{"compound": "Hf6N", "space_group": "R-3, rhombohedral", "method": "PET-OMAD, quasi-harmonic to first order, at constant pressure (on a structure that the potential relaxed and DFT didn't)", "heat capacity at constant pressure at 300 K by a learned potential [J/(mol K)]": 163.1}